First-principles data

Calculations on SiNH glass (atomic ratio Si:N:H = 49:11:40, ρ = 1.806 g/cm³) with r2SCAN+rVV10 (remark: a learned potential made the glass) yield an isotropic pressure of 0.6 GPa. With r2SCAN+rVV10, we obtain for amorphous B56H44 at 1.771 g/cm³ (remark: a learned potential made the glass; the glass is under strong stress) an isotropic pressure of 14.6 GPa. With r2SCAN+rVV10, we obtain for SiNH glass (atomic ratio Si:N:H = 46:40:14, ρ = 2.864 g/cm³) (remark: a learned potential made the glass) an isotropic pressure of 4.6 GPa. With r2SCAN+rVV10, we obtain for amorphous Si54N46 at 2.725 g/cm³ (remark: a learned potential made the glass) an isotropic pressure of -2.8 GPa.